We ran r²SCAN+U on monoclinic NbVMoO$_6$ (C2/c) and found that its electron DOS mass m$_{de}$ is 0.88 m_e, its effective DOS N$_c$ (T = 300 K) is 2.1e+19 cm^-3, its E(next same-spin CB) − E(lowest CB) is 0.51 eV, its separation between the spin-up and spin-down conduction band minima is 1.05 eV, its effective mass (holes) is 3.0 m_e and its hole DOS effective mass is 3.3 m_e.

When monoclinic Li$_2$YScSe$_4$ (P2/m) is calculated with DFT (r2SCAN), the electron DOS mass m$_{de}$ is 0.98 m_e, the effective DOS N$_c$ (T = 300 K) is 2.4e+19 cm^-3, the ΔE to next CB is 0.06 eV, the effective mass (holes) is 0.80 m_e, the hole DOS effective mass is 2.5 m_e and the effective density of states for holes at T = 300 K is 9.9e+19 cm^-3.

We ran r²SCAN+rVV10 on Sr5Sn2P6 (Pbam) and found that its electron DOS mass m$_{de}$ is 0.25 m_e, its effective DOS N$_c$ (T = 300 K) is 3.2e+18 cm^-3, its ΔE to next CB is 0.29 eV, its effective mass (holes) is 0.58 m_e, its hole DOS effective mass is 2.2 m_e and its effective density of states for holes at T = 300 K is 7.9e+19 cm^-3.

We ran DFT (r2SCAN) on α-Ca(BH$_4$)$_2$ (Fddd) and found that its electron DOS mass m$_{de}$ is 0.71 m_e, its effective DOS N$_c$ (T = 300 K) is 1.5e+19 cm^-3, its ΔE to next CB is 0.62 eV, its effective mass (holes) is 1.4 m_e, its hole DOS effective mass is 1.7 m_e and its effective density of states for holes at T = 300 K is 5.7e+19 cm^-3.

When monoclinic CrVS$_3$ (P2$_1$/m) is calculated with DFT (r2SCAN), the electron DOS mass m$_{de}$ is 1.3 m_e, the effective DOS N$_c$ (T = 300 K) is 3.7e+19 cm^-3, the E(next same-spin CB) − E(lowest CB) is 0.03 eV, the effective mass (holes) is 3.9 m_e, the hole DOS effective mass is 5.1 m_e and the effective density of states for holes at T = 300 K is 2.9e+20 cm^-3.

When trigonal TlPbUCl$_6$ (P-31c) is calculated with r²SCAN+U, the electron DOS mass m$_{de}$ is 2.0 m_e, the effective DOS N$_c$ (T = 300 K) is 7.3e+19 cm^-3, the E(next same-spin CB) − E(lowest CB) is 0.00 eV, the separation between the spin-up and spin-down conduction band minima is 0.04 eV, the hole DOS effective mass is 12 m_e and the effective density of states for holes at T = 300 K is 1e+21 cm^-3.

When orthorhombic CaAlF$_5$ (P2$_1$2$_1$2$_1$) is calculated with DFT (r2SCAN), the electron DOS mass m$_{de}$ is 0.55 m_e, the effective DOS N$_c$ (T = 300 K) is 1e+19 cm^-3, the ΔE to next CB is 0.71 eV, the effective mass (holes) is 10 m_e, the hole DOS effective mass is 20 m_e and the effective density of states for holes at T = 300 K is 2.2e+21 cm^-3.

We ran DFT (r2SCAN) on Na3Sc2(PO4)3 (Cc) and found that its electron DOS mass m$_{de}$ is 6.3 m_e, its effective DOS N$_c$ (T = 300 K) is 4e+20 cm^-3, its ΔE to next CB is 0.00 eV, its effective mass (holes) is 4.8 m_e, its hole DOS effective mass is 4.6 m_e and its effective density of states for holes at T = 300 K is 2.5e+20 cm^-3.